First-principles data

When intermetallic Pd4CuZn8 [Pmm2] is calculated with r2SCAN, the cell volume per atom is 14 Å^3/atom.